Crystal; Space group; Case; Theory; Electronic heat capacity coefficient γ [mJ/(mol K²)]
AuNi2W; P4/mmm, No. 123; in the WNi2Cu lattice; PBEsol+DMFT; 5.092
Ti4ReSe8; C2/m; -; PBEsol+DMFT; 18.30
Ni2LaMgSi2; P-3m1, No. 164; -; PBEsol+DMFT; 9.984
GaRh4Mg2Si; P4/mmm, No. 123; -; PBEsol+DMFT; 3.728
Hf3FeCo2; P4/mmm; -; PBEsol+DMFT; 20.082
In2CoSc3; P4/mmm, No. 123; (110) surface, 6.7 Å slab; PBEsol+DMFT; 17.724
MoTa5; Cmmm, No. 65; (010) surface, 6.9 Å slab; PBEsol+DMFT; 18.732
Mn2WReTa4; Pmm2, No. 25; -; PBEsol+DMFT; 12.408